CdZnS2 (P-4m2)
functional: Stillinger-Weber (force field)
conventional cell volume: 88.63 Å³
number of formula units Z: 1
volume per atom: 22.16 Å³

W2C (I4/mcm, No. 140)
functional: HSE12s
cell volume V: 140.7 Å³
number of atoms in the cell: 12
volume per atom: 11.72 Å³

CaPbCdO2Cl2 (Cm, No. 8)
functional: DFT (PBEsol)
cell volume: 284.3 Å³
number of formula units Z: 2

Hf3Au2CuAl3 (P-62m, No. 189)
functional: DFT (r2SCAN)
cell volume: 157.6 Å³
number of formula units Z: 1

Zn2CdTe3 (Cmc21, No. 36)
functional: DFT (PBEsol)
unit cell volume (Z = 4): 715.8 Å³

In2HfWO7 (Cm, No. 8)
functional: PET-OMat-S (machine-learned potential)
cell volume V (22 atoms): 343.3 Å³

Tb4N3 (I4/mmm, No. 139)
functional: DFT (r2SCAN)
unit cell volume: 240.8 Å³
number of atoms in the cell: 14

MgZn3S4 (Pm-3m)
functional: SevenNet-l3i5 (machine-learned potential)
unit cell volume: 136.7 Å³
number of formula units Z: 1

Lu3HfN4 (Pm-3m, No. 221)
functional: DFT (r2SCAN)
unit cell volume: 101.5 Å³
number of formula units Z: 1
volume per atom: 12.69 Å³

Co6NiSn2Si2 (P3m1, No. 156)
functional: DFT (r2SCAN)
unit cell volume: 140.0 Å³
number of atoms in the cell: 11

ordered Ge0.5Si0.5As (Cm, No. 8)
functional: r2SCAN+rVV10
volume of the unit cell (24 atoms): 559.0 Å³

SnSi5P8 (Pm)
functional: r2SCAN+SOC
remark: doubtful: the cells may differ in a second way, such as a distortion that only some of them made, so their differences needn't come from the stated change
volume of the conventional unit cell: 318.1 Å³
number of formula units Z: 1

TiGeSi (C2/c, No. 15)
functional: MACE-MPA-0 (machine-learned potential)
cell volume: 180.4 Å³
number of atoms in the cell: 12
volume per atom: 15.03 Å³

AuC4N3 (Ima2, No. 46)
functional: HSE06+D3
unit cell volume: 508.8 Å³
number of atoms in the cell: 32

PdInSn4 (P4/mmm, No. 123)
functional: DFT (PBEsol)
conventional cell volume: 154.8 Å³
number of formula units Z: 1
volume per atom: 25.80 Å³

WVN (P3m1, No. 156)
functional: DFT (r2SCAN)
conventional cell volume (3 atoms): 34.02 Å³